{"compound": "SnAlCuSe₄", "space_group": "I4̄, tetragonal", "system": "+1% biaxial strain in the (001) plane", "method": "PET-OMAD-S (machine-learned potential)", "lowest optical-branch frequency at the BZ center (negative for an imaginary mode) [cm^-1]": 58.84}
{"compound": "GeAsSe", "space_group": "C2/m, monoclinic", "system": "negative charge carriers (e⁻)", "method": "r2SCAN+SOC", "remark": "The undoped crystal's own electrons and holes change the coefficient by 10 μV/K or more up to 10¹⁸ per cm³ at 600 K and up to 10¹⁹ at 900 K, and the second set's often at heavier doping and lower temperature too. Those values hang on the gap, and on giving electrons and holes the same relaxation time. r2SCAN usually makes a gap too narrow. HSE06 gives these bands a gap of 1.06 eV", "Seebeck coefficient α for a doping density of 1e+18/cm³ at 600 K [μV/K]": -585, "Seebeck coefficient α for a doping density of 1e+19/cm³ at 600 K [μV/K]": -445, "Seebeck coefficient α for a doping density of 1e+20/cm³ at 600 K [μV/K]": -251, "Seebeck coefficient α for a doping density of 1e+21/cm³ at 600 K [μV/K]": -83}
{"compound": "InCdCuTl₂Te₄", "space_group": "Cm, monoclinic", "system": "no spin", "method": "r2SCAN", "formation energy [eV/atom]": -0.36}
{"compound": "BaHN", "space_group": "I4mm", "method": "optB88-vdW", "V/N [Å^3/atom]": 17.9}
{"compound": "Zr₂AsTe₂", "space_group": "R3̄m, rhombohedral", "method": "r2SCAN+rVV10", "bulk modulus K [GPa]": 43}
{"compound": "CuAg₃Li₃F₈", "space_group": "C2/m, monoclinic", "method": "r2SCAN", "electron effective mass at 3° from the a axis [m_e]": 12, "electron mass parallel to the b-axis [m_e]": 26, "electron effective mass in a direction tilted 3 degrees from the perpendicular to the ab plane [m_e]": 40}
{"compound": "Ni₃YSi₂", "space_group": "P6/mmm, hexagonal", "method": "r2SCAN", "elastic constant C11 [GPa]": 246, "elastic constant C12 [GPa]": 99.0, "elastic constant C13 [GPa]": 122, "elastic constant C33 [GPa]": 326, "elastic constant C44 [GPa]": 96.4}
{"compound": "AsP", "space_group": "R3̄m, rhombohedral", "system": "at 600 K", "method": "r2SCAN+rVV10", "third-order force as a percentage of the second-order force for classical thermal displacements": 24, "four-phonon percentage of the total scattering rate of heat-carrying phonons": 25, "percent of lattice heat conduction due to interband phonon tunneling": 1}
{"compound": "Al₅InAs₃P₃", "space_group": "P3m1, trigonal", "method": "HSE06", "length of lattice vector a [angstrom]": 3.990, "cell parameter along the c axis [angstrom]": 19.60, "theoretical density [g/cm^3]": 3.487, "average nearest-neighbor distance [angstrom]": 2.413, "shortest P–neighbor distance in the first coordination shell [angstrom]": 2.372, "d_max from P to its first coordination shell [angstrom]": 2.419}
{"compound": "Ti₇Te₈", "space_group": "P3m1, trigonal", "method": "r2SCAN+rVV10", "V/N [Å^3/atom]": 23.1}
{"compound": "AlZn₆CuSr₂", "space_group": "R3̄m, rhombohedral", "method": "r2SCAN", "absolute value of the nuclear quadrupole coupling constant of copper [MHz]": 12.6, "frequency of the uppermost Cu NQR line [MHz]": 6.32, "principal EFG component Vzz at the Zn site [×10²¹ V/m²]": -5.24, "electric field gradient asymmetry η at the zinc nucleus": 0.24, "absolute value of the nuclear quadrupole coupling constant of zinc [MHz]": 15.5, "frequency of the uppermost Zn NQR line [MHz]": 4.58}
{"compound": "La2PtSi2Ge", "space_group": "Pmm2", "method": "r2SCAN+SOC", "V/N [Å^3/atom]": 22.4}
{"compound": "PtFeSc₂C", "space_group": "P4/mmm, tetragonal", "method": "r2SCAN+SOC", "magnetic anisotropy constant K [MJ/m³]": -6.41, "E_MCA [meV per magnetic atom]": -3.0}
{"compound": "Cd7HgTe8", "space_group": "P3m1", "method": "PET-MAD-S 1.6 (machine-learned potential)", "lowest optical-branch frequency at the BZ center (negative for an imaginary mode) [cm^-1]": 13.68, "κl,avg (300 K) [W m⁻¹ K⁻¹]": 2.371, "in-plane (⊥ c) lattice thermal conductivity at 300 K [W m⁻¹ K⁻¹]": 2.435, "c-axis lattice thermal conductivity at 300 K [W m⁻¹ K⁻¹]": 2.242, "mean phonon thermal conductivity κph at 300 K, excluding phonon-isotope scattering [W m⁻¹ K⁻¹]": 2.391}
{"compound": "Ga₂V₃TaC₂", "space_group": "P3m1, trigonal", "method": "PBEsol", "bulk modulus K [GPa]": 193}
{"compound": "SnY₄AsSe₂", "space_group": "P2/m, monoclinic", "method": "r2SCAN+rVV10", "bare conduction-electron plasma energy Ep [eV]": 3.65, "energy of the lowest plasmon mode [eV]": 15.74, "αs (opaque sample) [%]": 63, "visible light transmittance of a 10 nm film [%]": 46, "spectral width of the hyperbolic regime [eV]": 0.00, "average interband contribution to Im(ε) in the 800–2500 nm range": 5.6}
{"compound": "Ba₂NaSbO", "space_group": "P4/mmm, tetragonal", "method": "MACE-MPA-0+D3(BJ) (machine-learned potential)", "lowest optical-branch frequency at the BZ center (negative for an imaginary mode) [cm^-1]": 40.41}
{"compound": "ScTiCu4GaAl", "space_group": "P4/mmm", "method": "r2SCAN", "V/N [Å^3/atom]": 13.9}
{"compound": "BiRh(SeO3)3", "space_group": "P212121", "method": "r2SCAN shifted to the HSE06 gap+SOC", "direct absorption onset at α = 1 μm⁻¹ [eV]": 3.45, "calculated energy difference ΔE (absorption onset minus band gap) [eV]": 0.31, "direct absorption onset at α = 10 μm⁻¹ [eV]": 4.05, "optical absorption coefficient for vertical transitions at a wavelength of 589 nm [per μm]": 0.00, "limiting efficiency of a 0.5-micrometre-thick solar cell based on the direct absorption spectrum [%]": 1.6}
{"compound": "Al₄ZnP₄S", "space_group": "R3m, rhombohedral", "system": "on the lattice of ZnGa4P4S", "method": "PBEsol", "lowest optical-branch frequency at the BZ center (negative for an imaginary mode) [cm^-1]": 59.53}
{"compound": "AgBa₂F₆", "space_group": "Cmce, orthorhombic", "method": "HSE06", "largest unsigned sphere-projected magnetic moment among silver sites [Bohr magnetons]": 0.60, "largest unsigned sphere-projected magnetic moment among fluorine sites [Bohr magnetons]": 0.11}
{"compound": "4H-SiC–Tb₀.₈Sr₀.₂O₁.₄ interface", "method": "r2SCAN with hybrid band edges", "remark": "a learned potential made the glass; 4f levels left out", "ΔEv (barrier for holes from 4H-SiC into Tb₀.₈Sr₀.₂O₁.₄) [eV]": 2.224}
{"compound": "Y₂SmLi₃S₆", "space_group": "C2/m, monoclinic", "method": "r2SCAN", "remark": "4f levels left out", "energy above the hull (EAH) [meV/atom]": 1, "theoretical density [g/cm^3]": 3.60}
{"compound": "CrNiBiO₅", "space_group": "P1̄, triclinic", "method": "r2SCAN+U", "elastic constant C44 [GPa]": 39.9, "elastic constant C55 [GPa]": 51.2, "elastic constant C66 [GPa]": 38.0, "elastic constant C14 [GPa]": 4.1, "elastic constant C15 [GPa]": -1.2, "elastic constant C16 [GPa]": 9.7}
{"compound": "ZrPtBa₂O₆", "space_group": "Fm3̄m, cubic", "system": "La atom occupying a Ba lattice site", "method": "r2SCAN with HSE06 band edges", "remark": "further charges may be stable", "E_ZPL (hole capture, initial charge 0) [eV]": 2.70, "reorganization energy for hole capture by the q = 0 defect [eV]": 0.96, "average vibrational quantum for hole capture by a center of charge 0 [meV]": 77, "lower bound on the Huang–Rhys factor S for hole capture in charge state 0": 12.5, "classical barrier for nonradiative hole capture in charge state 0 [eV]": 0.79, "vertical emission energy for radiative hole capture by the 0 state [eV]": 1.74}
{"compound": "Zn₂NiSc", "space_group": "Cmcm, orthorhombic", "method": "r2SCAN", "Sc 3d partial density of states at the Fermi level per eV per Sc atom": 0.86, "Ni 3d partial density of states at the Fermi level per eV per Ni atom": 0.41, "Zn 3d partial density of states at the Fermi level per eV per Zn atom": 0.014}
{"compound": "Sn₃Ir₂Ti₃", "space_group": "P6̄2m, hexagonal", "system": "119Sn Mössbauer spectroscopy", "method": "r2SCAN", "isomeric shift of Sn referred to CaSnO₃ or SnO₂ [mm/s]": 1.74, "ΔEQ(Sn) [mm/s]": 1.05, "principal EFG component Vzz at the Sn site [×10²¹ V/m²]": -12.6, "electric field gradient asymmetry η at the tin nucleus": 0.12}
{"compound": "BaSrTi₂O₆(100) [perovskite (110)] covered by PrH₂(110)", "method": "r2SCAN+rVV10", "remark": "this method failed a lab check: work of separation", "work of separation per unit area [J m⁻²]": 1.98}
{"compound": "CuNi₈Co₄", "space_group": "C2/m, monoclinic", "method": "r2SCAN", "average QTAIM charge of Co [e]": 0.19, "average QTAIM charge of Ni [e]": -0.09, "average QTAIM charge of Cu [e]": -0.04}
{"compound": "Sn₃TeSe₅", "space_group": "R3, rhombohedral", "system": "-1.5% biaxial strain in the (0001) plane", "method": "r2SCAN+rVV10+SOC", "E(ε) − E(0) [meV/atom]": 4.833, "mean in-plane stress σ∥ (positive = tensile) [GPa]": -1.921}
{"compound": "WLaMgCaO₆", "space_group": "Cm, monoclinic", "method": "SevenNet-0 (machine-learned potential)", "isotropic shear modulus μ (Hill approximation) [GPa]": 39.95, "E_VRH [GPa]": 107.4, "Poisson's ratio (Voigt–Reuss–Hill average)": 0.344, "polycrystalline longitudinal sound velocity [km s⁻¹]": 5.410, "speed of sound (shear waves, polycrystal) [km s⁻¹]": 2.637, "elastic Debye temperature θD [K]": 366.3}
{"compound": "CuAlTe2", "space_group": "I-42d", "system": "holes", "method": "r2SCAN+SOC", "Seebeck coefficient α for a doping density of 1e+18/cm³ at 300 K [μV/K]": 448, "Seebeck coefficient α for a doping density of 1e+19/cm³ at 300 K [μV/K]": 262, "Seebeck coefficient α for a doping density of 1e+20/cm³ at 300 K [μV/K]": 112, "Seebeck coefficient α for a doping density of 1e+21/cm³ at 300 K [μV/K]": 40}